Computed values

Calculations on InScSe2 (R-3m, no. 166) with HSE06+SOC yield a σ/τ at zero doping and T = 300 K of 0.00040 ×10¹⁸ per Ω m s, a σ/τ at zero doping and T = 600 K of 0.083 ×10¹⁸ per Ω m s and a σ/τ at zero doping and T = 900 K of 0.64 ×10¹⁸ per Ω m s. Calculations on ordered Hg0.5Zn0.5Se (Pmn21, no. 31) with HSE06+SOC yield an a-axis electrical conductivity per relaxation time σ/τ of the undoped material at 900 K of 0.035 ×10¹⁸ per Ω m s, a σbb/τ at zero doping and T = 600 K of 0.0010 ×10¹⁸ per Ω m s, a σbb/τ at zero doping and T = 900 K of 0.027 ×10¹⁸ per Ω m s, a relaxation-time-normalized electrical conductivity of the undoped crystal parallel to the c axis at 600 K of 0.00099 ×10¹⁸ per Ω m s and a relaxation-time-normalized electrical conductivity of the undoped crystal parallel to the c axis at 900 K of 0.026 ×10¹⁸ per Ω m s. With HSE06+SOC, we obtain for LaAsS (Pnma, no. 62) a relaxation-time-normalized electrical conductivity of the undoped crystal parallel to the c axis at 300 K of 0.85 ×10¹⁸ per Ω m s, a relaxation-time-normalized electrical conductivity of the undoped crystal parallel to the c axis at 600 K of 3.9 ×10¹⁸ per Ω m s and a relaxation-time-normalized electrical conductivity of the undoped crystal parallel to the c axis at 900 K of 7.5 ×10¹⁸ per Ω m s. Calculations on Ca4SbAsO (I4mm, no. 107) with HSE06+SOC yield an a-axis electrical conductivity per relaxation time σ/τ of the undoped material at 900 K of 0.00016 ×10¹⁸ per Ω m s and a relaxation-time-normalized electrical conductivity of the undoped crystal parallel to the c axis at 900 K of 3.8e-05 ×10¹⁸ per Ω m s.